{"formula": "amorphous C48B26N26 at 3.254 g/cm³", "xc": "r²SCAN+rVV10", "remark": "a learned potential made the glass; the glass is under strong stress", "S_vib(300 K) [k_B per atom]": 0.522, "zero-point vibrational energy (ZPVE) [meV per atom]": 162}
{"formula": "MnCu2Zn", "sg": "Fm-3m, no. 225", "xc": "r2SCAN", "E_hull [meV per atom]": 27, "cohesive energy [eV/atom]": 3.20, "DOS at the Fermi level [per eV per atom]": 0.40, "bare electronic specific heat coefficient γ [mJ/(mol K²)]": 3.80, "crystal density [g cm⁻³]": 8.05}
{"formula": "ThAu2Hg", "sg": "Fm-3m, no. 225", "xc": "r2SCAN", "E_hull [meV per atom]": 10, "cohesive energy [eV/atom]": 3.91, "DOS at the Fermi level [per eV per atom]": 0.51, "bare electronic specific heat coefficient γ [mJ/(mol K²)]": 4.80, "crystal density [g cm⁻³]": 15.21, "E_form (SOC) [eV/atom]": -0.617}
{"formula": "amorphous Al0.7B0.25Zr0.05O1.05N0.31", "xc": "r²SCAN+rVV10", "remark": "a learned potential made the glass", "S_vib(300 K) [k_B per atom]": 1.50, "zero-point vibrational energy (ZPVE) [meV per atom]": 101}
{"formula": "BaGa2Si2", "sg": "Cmcm, no. 63", "xc": "r2SCAN", "E_hull [meV per atom]": 10, "cohesive energy [eV/atom]": 3.79, "DOS at the Fermi level [per eV per atom]": 0.14, "bare electronic specific heat coefficient γ [mJ/(mol K²)]": 1.70, "crystal density [g cm⁻³]": 4.82}
{"formula": "Mg4Pt2Ag3", "sg": "C2/m, no. 12", "xc": "r2SCAN", "E_hull [meV per atom]": 48, "cohesive energy [eV/atom]": 3.45, "DOS at the Fermi level [per eV per atom]": 0.31, "bare electronic specific heat coefficient γ [mJ/(mol K²)]": 6.66, "crystal density [g cm⁻³]": 8.92, "E_form (SOC) [eV/atom]": -0.450}
{"formula": "RhPdIn2", "sg": "Fm-3m", "xc": "PBEsol+DMFT", "linear specific heat coefficient γ [mJ/(mol K²)]": 5.012}
{"formula": "SmCuO3", "sg": "Pm-3m, no. 221", "xc": "PBEsol+DMFT", "linear specific heat coefficient γ [mJ/(mol K²)]": 3.200}
{"formula": "BaMgIrSi", "sg": "P4/nmm, no. 129", "xc": "r2SCAN", "E_hull [meV per atom]": 104, "cohesive energy [eV/atom]": 4.43, "DOS at the Fermi level [per eV per atom]": 0.36, "bare electronic specific heat coefficient γ [mJ/(mol K²)]": 3.44, "crystal density [g cm⁻³]": 5.77, "E_form (SOC) [eV/atom]": -0.533}
{"formula": "Zr3V3C", "sg": "Fd-3m", "xc": "r2SCAN", "constant-volume heat capacity at 50 K [J/(mol K)]": 38.5, "constant-volume heat capacity at 100 K [J/(mol K)]": 97.3, "constant-volume heat capacity at 200 K [J/(mol K)]": 142.1, "constant-volume heat capacity at 298 K [J/(mol K)]": 157.5, "constant-volume heat capacity at 600 K [J/(mol K)]": 170.1, "constant-volume heat capacity at 1000 K [J/(mol K)]": 172.9}
{"formula": "BaPd", "sg": "Cmcm, no. 63", "xc": "r2SCAN", "equilibrium volume at room temperature [Å3/atom]": 31.11, "crystal density (300 K) [g cm⁻³]": 6.51, "static bulk modulus B_0 [GPa]": 33, "bulk modulus B at 0 K [GPa]": 32, "bulk modulus B at room temperature [GPa]": 31, "C_p(300 K) [J/(mol K)]": 50.6}
{"formula": "amorphous As20Si50Te30", "xc": "r²SCAN+rVV10", "remark": "a learned potential made the glass", "S_vib(300 K) [k_B per atom]": 3.91, "zero-point vibrational energy (ZPVE) [meV per atom]": 40.7}
{"formula": "Cd4SeS3", "sg": "Pmn2_1, no. 31", "xc": "r²SCAN+rVV10", "vibrational entropy at 50 K [J/(mol K)]": 56.8, "vibrational entropy at 100 K [J/(mol K)]": 126.4, "vibrational entropy at 200 K [J/(mol K)]": 232.0, "vibrational entropy at 298 K [J/(mol K)]": 304.8, "vibrational entropy at 600 K [J/(mol K)]": 439.2, "vibrational entropy at 1000 K [J/(mol K)]": 540.0}
{"formula": "LaRhAu2", "sg": "C2/c, no. 15", "xc": "r2SCAN", "E_hull [meV per atom]": 24, "cohesive energy [eV/atom]": 4.73, "DOS at the Fermi level [per eV per atom]": 0.36, "bare electronic specific heat coefficient γ [mJ/(mol K²)]": 3.40, "crystal density [g cm⁻³]": 12.48, "E_form (SOC) [eV/atom]": -0.685}
{"formula": "ZrSi2", "sg": "Cmcm", "xc": "r2SCAN", "vibrational entropy at 50 K [J/(mol K)]": 2.1, "vibrational entropy at 100 K [J/(mol K)]": 13.5, "vibrational entropy at 200 K [J/(mol K)]": 43.8, "vibrational entropy at 298 K [J/(mol K)]": 68.1, "vibrational entropy at 600 K [J/(mol K)]": 116.7, "vibrational entropy at 1000 K [J/(mol K)]": 154.2}
{"formula": "NpCuPO", "sg": "P4/nmm, no. 129", "xc": "r²SCAN, harmonic", "r²SCAN-calculated S_vib at 298 K [J/(mol K)]": 112.8, "highest optical phonon frequency at the Gamma point calculated with r2SCAN without LO/TO splitting [cm-1]": 494, "r2SCAN most negative phonon frequency (0 if no imaginary modes) [cm-1]": 0, "r2SCAN-calculated lowest optical vibrational frequency at Γ (minus sign for imaginary modes) [cm-1]": 85, "mean vibrational frequency from the r²SCAN functional [cm-1]": 229, "vibrational zero-point energy at the r²SCAN level [meV per atom]": 42.6}
{"formula": "Mg4Pt2GaGe", "sg": "P-6m2, no. 187", "xc": "r2SCAN", "E_hull [meV per atom]": 0.0, "cohesive energy [eV/atom]": 3.79, "DOS at the Fermi level [per eV per atom]": 0.15, "bare electronic specific heat coefficient γ [mJ/(mol K²)]": 2.80, "crystal density [g cm⁻³]": 7.41, "E_form (SOC) [eV/atom]": -0.665}
{"formula": "V6RhAs", "sg": "Pm-3, no. 200", "xc": "r2SCAN", "E_hull [meV per atom]": 61, "cohesive energy [eV/atom]": 4.93, "DOS at the Fermi level [per eV per atom]": 1.27, "bare electronic specific heat coefficient γ [mJ/(mol K²)]": 23.84, "crystal density [g cm⁻³]": 7.55}
{"formula": "WMo2Cr", "sg": "P4/mmm, no. 123", "xc": "PET-OMAD-S (machine-learned potential)", "absolute entropy at 298.15 K [J/(mol K)]": 115.40}
{"formula": "amorphous Se48Te39Sb13", "xc": "r²SCAN+rVV10", "remark": "a learned potential made the glass", "S_vib(300 K) [k_B per atom]": 5.75, "zero-point vibrational energy (ZPVE) [meV per atom]": 19.7}
{"formula": "La2RhIrIn4", "sg": "Amm2, no. 38", "xc": "r2SCAN", "E_hull [meV per atom]": 2, "cohesive energy [eV/atom]": 4.49, "DOS at the Fermi level [per eV per atom]": 0.43, "bare electronic specific heat coefficient γ [mJ/(mol K²)]": 8.08, "crystal density [g cm⁻³]": 9.20, "E_form (SOC) [eV/atom]": -0.731}
{"formula": "Y2NiRh3Ge4", "sg": "P-4m2, no. 115", "xc": "r2SCAN", "E_hull [meV per atom]": 19, "cohesive energy [eV/atom]": 5.35, "DOS at the Fermi level [per eV per atom]": 0.45, "bare electronic specific heat coefficient γ [mJ/(mol K²)]": 10.6, "crystal density [g cm⁻³]": 8.12}
{"formula": "AgGa2Al3", "sg": "C2/m", "xc": "r2SCAN", "E_hull [meV per atom]": 77, "cohesive energy [eV/atom]": 3.16, "DOS at the Fermi level [per eV per atom]": 0.38, "bare electronic specific heat coefficient γ [mJ/(mol K²)]": 5.46, "crystal density [g cm⁻³]": 5.50}
{"formula": "MgTaCo6", "sg": "P4/mmm, no. 123", "xc": "PBEsol+DMFT", "linear specific heat coefficient γ [mJ/(mol K²)]": 75.328}
{"formula": "SrCu2In3", "sg": "Cmcm, no. 63", "xc": "r2SCAN", "E_hull [meV per atom]": 79, "cohesive energy [eV/atom]": 3.06, "DOS at the Fermi level [per eV per atom]": 0.21, "bare electronic specific heat coefficient γ [mJ/(mol K²)]": 2.94, "crystal density [g cm⁻³]": 6.93}
{"formula": "Al6C3N2", "sg": "R-3m, no. 166", "xc": "r2SCAN", "constant-volume heat capacity at 50 K [J/(mol K)]": 6, "constant-volume heat capacity at 100 K [J/(mol K)]": 42, "constant-volume heat capacity at 200 K [J/(mol K)]": 123, "constant-volume heat capacity at 298 K [J/(mol K)]": 177, "constant-volume heat capacity at 600 K [J/(mol K)]": 242, "constant-volume heat capacity at 1000 K [J/(mol K)]": 262}
{"formula": "Pt2NiGe", "sg": "Fmmm, no. 69", "xc": "r2SCAN", "constant-volume heat capacity at 50 K [J/(mol K)]": 37.2, "constant-volume heat capacity at 100 K [J/(mol K)]": 71.2, "constant-volume heat capacity at 200 K [J/(mol K)]": 90.8, "constant-volume heat capacity at 298 K [J/(mol K)]": 95.6, "constant-volume heat capacity at 600 K [J/(mol K)]": 98.8, "constant-volume heat capacity at 1000 K [J/(mol K)]": 99.2}
{"formula": "Sc3Sb2O2", "sg": "C2/m, no. 12", "xc": "r2SCAN", "E_hull [meV per atom]": 98, "cohesive energy [eV/atom]": 5.54, "DOS at the Fermi level [per eV per atom]": 0.15, "bare electronic specific heat coefficient γ [mJ/(mol K²)]": 2.38, "crystal density [g cm⁻³]": 5.00, "E_form (SOC) [eV/atom]": -2.272}
{"formula": "YSc2Ru", "sg": "P4/mmm, no. 123", "xc": "r2SCAN", "E_hull [meV per atom]": 63, "cohesive energy [eV/atom]": 4.94, "DOS at the Fermi level [per eV per atom]": 0.97, "bare electronic specific heat coefficient γ [mJ/(mol K²)]": 9.16, "crystal density [g cm⁻³]": 5.12}
{"formula": "FeTiO4", "sg": "I-4m2", "xc": "r²SCAN+U", "E_hull [meV per atom]": 131, "DOS at the Fermi level [per eV per atom]": 0.06, "bare electronic specific heat coefficient γ [mJ/(mol K²)]": 0.84, "crystal density [g cm⁻³]": 4.14}
{"formula": "ScIr2B2", "sg": "I4/mmm, no. 139", "xc": "r2SCAN", "E_hull [meV per atom]": 47, "cohesive energy [eV/atom]": 6.90, "DOS at the Fermi level [per eV per atom]": 0.34, "bare electronic specific heat coefficient γ [mJ/(mol K²)]": 4.00, "crystal density [g cm⁻³]": 12.17, "E_form (SOC) [eV/atom]": -0.754}
{"formula": "TiV15O24", "sg": "P1, no. 1", "xc": "r2SCAN", "E_hull [meV per atom]": 0.0, "cohesive energy [eV/atom]": 6.27, "DOS at the Fermi level [per eV per atom]": 0.21, "bare electronic specific heat coefficient γ [mJ/(mol K²)]": 20.0, "crystal density [g cm⁻³]": 4.99}